Ti$_{4}$NiPd in P4/mmm by r²SCAN → modulus of rigidity 61.9 GPa, Young's modulus of elasticity 164 GPa, Poisson ratio (ν) 0.32, theoretical density 6.50 g/cc, modulus of hydrostatic compression 151 GPa, universal anisotropy index A^U 0.87
CaPd$_{8}$Al$_{4}$ in I4/mmm by r²SCAN → modulus of rigidity 51.6 GPa, Young's modulus of elasticity 138 GPa, Poisson ratio (ν) 0.34, theoretical density 8.15 g/cc, modulus of hydrostatic compression 142 GPa, universal anisotropy index A^U 0.47
Ag3TeS in P-3 by r2SCAN+rVV10 → modulus of rigidity 20 GPa, Young's modulus of elasticity 53 GPa